Simulation summary

HSE06 gives Ti3O5F (space group P-1, no. 2) a computed band gap of 1.51 eV.

HSE06 gives rock-salt PbTe (space group Fm-3m) a computed band gap of 1.15 eV. Experimentally, it has a band gap of 0.32 eV (rock salt, 300 K).

PBEsol+DMFT predicts that a (100)-oriented surface of titanium zinc antimonide (Ti8ZnSb2) (space group C2/m, no. 12) (d_slab = 13.5 Å) has a computed band gap of 0.00 eV.

HSE06+D3(BJ) gives Bi4Se4I3Cl (space group Cm, no. 8) a computed band gap of 1.84 eV.

r2SCAN gives MgAu2GeTe4 (space group I-42m, no. 121) a computed band gap of 0.00 eV.

r2SCAN predicts that intermetallic BaPd5 (space group P6/mmm, no. 191) has a computed band gap of 0.00 eV.

HSE06 gives C6H5Cl2NaO4S (space group P21/c, no. 14) a computed band gap of 4.79 eV.

HSE06 predicts that copper indium sulfide (CuIn2S4) (space group Fd-3m, no. 227) has a computed band gap of 0.00 eV.

r2SCAN predicts that technetium aluminum silicide (TcAlSi) (space group I4mm, no. 107) has a computed band gap of 0.66 eV.

HSE06 predicts that Zn7S6Se (space group R3m) has a computed band gap of 2.75 eV.

HSE06 predicts that C13H10BrF3N2O2 (space group P-1) has a computed band gap of 3.50 eV.

HSE06 predicts that Fe5P6TeO24 (space group P1, no. 1) has a computed band gap of 0.58 eV.

r2SCAN+rVV10 gives lutetium magnesium titanium hydride (LuMgTiH7) (space group C2221, no. 20) a computed band gap of 0.00 eV.

HSE06 predicts that Ag2CrF6 (space group P321) has a computed band gap of 0.08 eV.

r2SCAN predicts that barium cobalt iridium oxide (BaCoIrO6) (space group P312, no. 149) (remark: doubtful: the gap is so narrow that the bands may be crossed or inverted) has a computed band gap of 0.10 eV.

HSE06 gives the (010) surface of NaAlSe2 (space group C2/c) (8.8 Å film) a computed band gap of 3.80 eV.

B1WC predicts that InAl4P4Sb (space group Imm2, no. 44) (in the unit cell of InAl4P4As) has a computed band gap of 0.81 eV.

HSE06+D3 gives YOBr (space group P4/nmm, no. 129) a computed band gap of 5.82 eV.

r2SCAN predicts that SrCaNi2Sn2Ge4 (space group Amm2, no. 38) (superlattice period 1 + 1) has a computed band gap of 0.00 eV.

WC gives Hf2Nb2CN3 (space group P4mm, no. 99) a computed band gap of 0.00 eV.

HSE06 predicts that SiAs4Se8 (space group C2, no. 5) has a computed band gap of 2.06 eV.

rSCAN predicts that intermetallic CrPt6Mn (space group P4/mmm, no. 123) has a computed band gap of 0.00 eV.

M06-2X gives SrAc2S2H4 (space group I4/mmm, no. 139) a computed band gap of 4.23 eV.

r2SCAN+rVV10 predicts that magnesium cadmium selenide (Mg2CdSe3) (space group Cc, no. 9) has a computed band gap of 2.44 eV.